Simulation summary

r2SCAN run on ScAuGa2 in Cmcm, #63 finished: states at the Fermi level per eV per atom of its element (Sc 3d) = 0.79, states at the Fermi level per eV per atom of its element (Au 5d) = 0.13, states at the Fermi level per eV per atom of its element (Ga 4s) = 0.070, states at the Fermi level per eV per atom of its element (Ga 4p) = 0.22